DFT results

CaNi3P4O14 in P21/c by r2SCAN+U → RMS atomic displacement (Ca, a axis, 298 K) 0.083 Å, b-axis RMS displacement of Ca at 298 K 0.097 Å, u_rms,∥c(Ca, 298 K) 0.100 Å, RMS atomic displacement (Ni, a axis, 298 K) 0.071 Å, b-axis RMS displacement of Ni at 298 K 0.069 Å, u_rms,∥c(Ni, 298 K) 0.070 Å
ZrCs2Se3 in Cmcm by r2SCAN+rVV10 → RMS atomic displacement (Se, a axis, 298 K) 0.218 Å, b-axis RMS displacement of Se at 298 K 0.174 Å, u_rms,∥c(Se, 298 K) 0.150 Å
Pb3InZr5 in P63/mcm by r2SCAN meta-GGA → u_rms,∥c(Zr, 298 K) 0.079 Å, u_rms of Zr perpendicular to c at 298 K 0.080 Å, u_rms,∥c(In, 298 K) 0.070 Å, u_rms of In perpendicular to c at 298 K 0.079 Å, u_rms,∥c(Pb, 298 K) 0.081 Å, u_rms of Pb perpendicular to c at 298 K 0.077 Å
Cd2MgSe2S in Cmc21 by r2SCAN+rVV10 → RMS atomic displacement (Se, a axis, 298 K) 0.118 Å, b-axis RMS displacement of Se at 298 K 0.124 Å, u_rms,∥c(Se, 298 K) 0.130 Å, RMS atomic displacement (S, a axis, 298 K) 0.121 Å, b-axis RMS displacement of S at 298 K 0.117 Å, u_rms,∥c(S, 298 K) 0.120 Å
SrPtO3 in Cmcm by r2SCAN meta-GGA → RMS atomic displacement (O, a axis, 298 K) 0.072 Å, b-axis RMS displacement of O at 298 K 0.070 Å, u_rms,∥c(O, 298 K) 0.072 Å
ordered Ag2Te0.5S2.5 in I4/m by r2SCAN meta-GGA → u_rms,∥c(Ag, 298 K) 0.118 Å, u_rms of Ag perpendicular to c at 298 K 0.123 Å, u_rms,∥c(Te, 298 K) 0.079 Å, u_rms of Te perpendicular to c at 298 K 0.104 Å, u_rms,∥c(S, 298 K) 0.137 Å, u_rms of S perpendicular to c at 298 K 0.134 Å
MnSn(BO3)2 in R-3 by r2SCAN+U → u_rms,∥c(Mn, 298 K) 0.076 Å, u_rms of Mn perpendicular to c at 298 K 0.076 Å, u_rms,∥c(Sn, 298 K) 0.064 Å, u_rms of Sn perpendicular to c at 298 K 0.056 Å, u_rms,∥c(B, 298 K) 0.076 Å, u_rms of B perpendicular to c at 298 K 0.065 Å
kotulskite (palladium monotelluride) in P63/mmc by r2SCAN meta-GGA → u_rms,∥c(Pd, 298 K) 0.093 Å, u_rms of Pd perpendicular to c at 298 K 0.115 Å, u_rms,∥c(Te, 298 K) 0.111 Å, u_rms of Te perpendicular to c at 298 K 0.093 Å
KBiS2 in R-3m by r2SCAN+rVV10 → u_rms,∥c(K, 298 K) 0.119 Å, u_rms of K perpendicular to c at 298 K 0.130 Å, u_rms,∥c(Bi, 298 K) 0.115 Å, u_rms of Bi perpendicular to c at 298 K 0.107 Å, u_rms,∥c(S, 298 K) 0.103 Å, u_rms of S perpendicular to c at 298 K 0.110 Å
In2BaTe4 in P4/nbm by r2SCAN+rVV10 → u_rms,∥c(Ba, 298 K) 0.158 Å, u_rms of Ba perpendicular to c at 298 K 0.124 Å, u_rms,∥c(In, 298 K) 0.104 Å, u_rms of In perpendicular to c at 298 K 0.138 Å, u_rms,∥c(Te, 298 K) 0.124 Å, u_rms of Te perpendicular to c at 298 K 0.127 Å
HgCu2SiTe2Se2 in C2 by r2SCAN+rVV10 → RMS atomic displacement (Se, a axis, 298 K) 0.103 Å, b-axis RMS displacement of Se at 298 K 0.110 Å, u_rms,∥c(Se, 298 K) 0.107 Å
Ba4PtTi2O10 in Cmce by r2SCAN meta-GGA → RMS atomic displacement (Ba, a axis, 298 K) 0.083 Å, b-axis RMS displacement of Ba at 298 K 0.080 Å, u_rms,∥c(Ba, 298 K) 0.103 Å, RMS atomic displacement (Pt, a axis, 298 K) 0.061 Å, b-axis RMS displacement of Pt at 298 K 0.068 Å, u_rms,∥c(Pt, 298 K) 0.060 Å
LiYF4 in I41/a by r2SCAN meta-GGA → u_rms,∥c(Li, 298 K) 0.127 Å, u_rms of Li perpendicular to c at 298 K 0.105 Å, u_rms,∥c(Y, 298 K) 0.069 Å, u_rms of Y perpendicular to c at 298 K 0.080 Å, u_rms,∥c(F, 298 K) 0.102 Å, u_rms of F perpendicular to c at 298 K 0.107 Å
V2ZrSe4 in Cm by r2SCAN meta-GGA → RMS atomic displacement (Zr, a axis, 298 K) 0.081 Å, b-axis RMS displacement of Zr at 298 K 0.076 Å, u_rms,∥c(Zr, 298 K) 0.086 Å, RMS atomic displacement (V, a axis, 298 K) 0.084 Å, b-axis RMS displacement of V at 298 K 0.090 Å, u_rms,∥c(V, 298 K) 0.085 Å
SrHf4As6O24 in R-3 by r2SCAN meta-GGA → u_rms,∥c(O, 298 K) 0.130 Å, u_rms of O perpendicular to c at 298 K 0.123 Å
LiScF4 in I41/a by r2SCAN meta-GGA → u_rms,∥c(Li, 298 K) 0.132 Å, u_rms of Li perpendicular to c at 298 K 0.103 Å, u_rms,∥c(Sc, 298 K) 0.072 Å, u_rms of Sc perpendicular to c at 298 K 0.082 Å, u_rms,∥c(F, 298 K) 0.099 Å, u_rms of F perpendicular to c at 298 K 0.103 Å
MnMgTeO6 in P-31c by r2SCAN+U → u_rms,∥c(Mg, 298 K) 0.077 Å, u_rms of Mg perpendicular to c at 298 K 0.080 Å, u_rms,∥c(Mn, 298 K) 0.065 Å, u_rms of Mn perpendicular to c at 298 K 0.053 Å, u_rms,∥c(Te, 298 K) 0.062 Å, u_rms of Te perpendicular to c at 298 K 0.050 Å
delafossite CuGaO2 in R-3m by r2SCAN meta-GGA → u_rms,∥c(Cu, 298 K) 0.059 Å, u_rms of Cu perpendicular to c at 298 K 0.112 Å, u_rms,∥c(Ga, 298 K) 0.071 Å, u_rms of Ga perpendicular to c at 298 K 0.059 Å, u_rms,∥c(O, 298 K) 0.063 Å, u_rms of O perpendicular to c at 298 K 0.071 Å
CrY3S6 in Pnnm by r2SCAN meta-GGA → RMS atomic displacement (Y, a axis, 298 K) 0.084 Å, b-axis RMS displacement of Y at 298 K 0.083 Å, u_rms,∥c(Y, 298 K) 0.069 Å, RMS atomic displacement (Cr, a axis, 298 K) 0.073 Å, b-axis RMS displacement of Cr at 298 K 0.073 Å, u_rms,∥c(Cr, 298 K) 0.074 Å
yttrium oxytungstate in P42/mnm by r2SCAN meta-GGA → u_rms,∥c(Y, 298 K) 0.061 Å, u_rms of Y perpendicular to c at 298 K 0.089 Å, u_rms,∥c(W, 298 K) 0.054 Å, u_rms of W perpendicular to c at 298 K 0.062 Å, u_rms,∥c(O, 298 K) 0.082 Å, u_rms of O perpendicular to c at 298 K 0.092 Å
SrMg2P2O8 in P-3 by r2SCAN meta-GGA → u_rms,∥c(O, 298 K) 0.120 Å, u_rms of O perpendicular to c at 298 K 0.124 Å
MgMnGa2O6 in R3 by r2SCAN+U → u_rms,∥c(Mg, 298 K) 0.071 Å, u_rms of Mg perpendicular to c at 298 K 0.066 Å, u_rms,∥c(Mn, 298 K) 0.053 Å, u_rms of Mn perpendicular to c at 298 K 0.051 Å, u_rms,∥c(Ga, 298 K) 0.063 Å, u_rms of Ga perpendicular to c at 298 K 0.058 Å
Ag2CaTe2 in P-3m1 by r2SCAN+rVV10 → u_rms,∥c(Ag, 298 K) 0.151 Å, u_rms of Ag perpendicular to c at 298 K 0.171 Å, u_rms,∥c(Ca, 298 K) 0.136 Å, u_rms of Ca perpendicular to c at 298 K 0.129 Å, u_rms,∥c(Te, 298 K) 0.117 Å, u_rms of Te perpendicular to c at 298 K 0.122 Å
BaLa2(TeO6)(O2) in P-1 by r2SCAN meta-GGA → RMS atomic displacement (Te, a axis, 298 K) 0.076 Å, b-axis RMS displacement of Te at 298 K 0.075 Å, u_rms,∥c(Te, 298 K) 0.072 Å, RMS atomic displacement (O, a axis, 298 K) 0.134 Å, b-axis RMS displacement of O at 298 K 0.129 Å, u_rms,∥c(O, 298 K) 0.114 Å
MnCuTeO6 in P42nm by r2SCAN+U → u_rms,∥c(Cu, 298 K) 0.056 Å, u_rms of Cu perpendicular to c at 298 K 0.067 Å, u_rms,∥c(Mn, 298 K) 0.054 Å, u_rms of Mn perpendicular to c at 298 K 0.060 Å, u_rms,∥c(Te, 298 K) 0.050 Å, u_rms of Te perpendicular to c at 298 K 0.055 Å
Mo2LaSrO8 in I-4 by r2SCAN+U → u_rms,∥c(Sr, 298 K) 0.085 Å, u_rms of Sr perpendicular to c at 298 K 0.084 Å, u_rms,∥c(La, 298 K) 0.077 Å, u_rms of La perpendicular to c at 298 K 0.079 Å, u_rms,∥c(Mo, 298 K) 0.100 Å, u_rms of Mo perpendicular to c at 298 K 0.072 Å
lithium carbide in Immm by r2SCAN meta-GGA → RMS atomic displacement (Li, a axis, 298 K) 0.131 Å, b-axis RMS displacement of Li at 298 K 0.116 Å, u_rms,∥c(Li, 298 K) 0.114 Å, RMS atomic displacement (C, a axis, 298 K) 0.109 Å, b-axis RMS displacement of C at 298 K 0.093 Å, u_rms,∥c(C, 298 K) 0.118 Å
TlMoO2(PO4) in Fddd by r2SCAN meta-GGA → RMS atomic displacement (P, a axis, 298 K) 0.081 Å, b-axis RMS displacement of P at 298 K 0.090 Å, u_rms,∥c(P, 298 K) 0.078 Å, RMS atomic displacement (O, a axis, 298 K) 0.131 Å, b-axis RMS displacement of O at 298 K 0.127 Å, u_rms,∥c(O, 298 K) 0.121 Å
TcLi5O6 in C2/m by r2SCAN meta-GGA → RMS atomic displacement (O, a axis, 298 K) 0.077 Å, b-axis RMS displacement of O at 298 K 0.076 Å, u_rms,∥c(O, 298 K) 0.078 Å
Er2CuB4O10 in P21/c by r2SCAN meta-GGA → RMS atomic displacement (Er, a axis, 298 K) 0.062 Å, b-axis RMS displacement of Er at 298 K 0.056 Å, u_rms,∥c(Er, 298 K) 0.054 Å, RMS atomic displacement (Cu, a axis, 298 K) 0.058 Å, b-axis RMS displacement of Cu at 298 K 0.082 Å, u_rms,∥c(Cu, 298 K) 0.057 Å
ordered CaHf0.5Zr0.5O3 in P21/c by r2SCAN meta-GGA → RMS atomic displacement (Zr, a axis, 298 K) 0.059 Å, b-axis RMS displacement of Zr at 298 K 0.057 Å, u_rms,∥c(Zr, 298 K) 0.059 Å, RMS atomic displacement (O, a axis, 298 K) 0.081 Å, b-axis RMS displacement of O at 298 K 0.082 Å, u_rms,∥c(O, 298 K) 0.085 Å
Sr3BiO3Cl3 in Pnma by r2SCAN meta-GGA → RMS atomic displacement (Sr, a axis, 298 K) 0.109 Å, b-axis RMS displacement of Sr at 298 K 0.110 Å, u_rms,∥c(Sr, 298 K) 0.123 Å, RMS atomic displacement (Bi, a axis, 298 K) 0.101 Å, b-axis RMS displacement of Bi at 298 K 0.103 Å, u_rms,∥c(Bi, 298 K) 0.100 Å